When a-Sn–In–Zr–O (16.1 at.% Sn, 9.4 at.% In, 9.4 at.% Zr and 65.1 at.% O) is calculated with r2SCAN+rVV10 (remark: a learned potential made the glass), the mean Born charge (In) is 3.39 e, the mean Born charge (O) is -2.23 e, the mean Born charge (Sn) is 4.14 e and the mean Born charge (Zr) is 4.93 e.

When a-Ta–Si–Te–O (16.5 at.% Ta, 3.1 at.% Si, 11 at.% Te and 69.4 at.% O) is calculated with r2SCAN+rVV10 (remark: a learned potential made the glass), the mean Born charge (O) is -2.34 e, the mean Born charge (Si) is 4.02 e, the mean Born charge (Ta) is 6.27 e and the mean Born charge (Te) is 4.23 e.

When a-Al–Mg–Si–O (25.3 at.% Al, 13.9 at.% Mg, 3 at.% Si and 57.8 at.% O) is calculated with r2SCAN+rVV10 (remark: a learned potential made the glass), the mean Born charge (Al) is 2.67 e, the mean Born charge (Mg) is 2.02 e, the mean Born charge (O) is -1.81 e and the mean Born charge (Si) is 3.07 e.

We ran r2SCAN+rVV10 on a-GeTeS (atomic ratio Ge:Te:S = 20:45:35) (remark: a learned potential made the glass; the alloy has partly unmixed) and found that its mean Born charge (Ge) is 2.74 e, its mean Born charge (S) is -1.67 e and its mean Born charge (Te) is 0.08 e.

We ran r2SCAN+rVV10 on a-Zn–Sn–Al–O (29.8 at.% Zn, 10.9 at.% Sn, 3.1 at.% Al and 56.2 at.% O) (remark: a learned potential made the glass) and found that its mean Born charge (Al) is 2.82 e, its mean Born charge (O) is -2.05 e, its mean Born charge (Sn) is 3.92 e and its mean Born charge (Zn) is 2.14 e.

We ran r2SCAN+rVV10 on a-In–Zn–W–O (24.8 at.% In, 8.9 at.% Zn, 5 at.% W and 61.2 at.% O) (remark: a learned potential made the glass) and found that its mean Born charge (In) is 3.36 e, its mean Born charge (O) is -2.17 e, its mean Born charge (W) is 6.08 e and its mean Born charge (Zn) is 2.19 e.

When a-Zn–Ge–O (31.6 at.% Zn, 12.3 at.% Ge and 56.1 at.% O) is calculated with r2SCAN+rVV10 (remark: a learned potential made the glass), the mean Born charge (Ge) is 3.28 e, the mean Born charge (O) is -1.91 e and the mean Born charge (Zn) is 2.12 e.

When a-Si–Sr–La–O–N (30.4 at.% Si, 8.1 at.% Sr, 4.3 at.% La, 21.2 at.% O and 36.1 at.% N) is calculated with r2SCAN+rVV10 (remark: a learned potential made the glass), the mean Born charge (La) is 3.91 e, the mean Born charge (N) is -2.43 e, the mean Born charge (O) is -2.10 e, the mean Born charge (Si) is 3.11 e and the mean Born charge (Sr) is 2.51 e.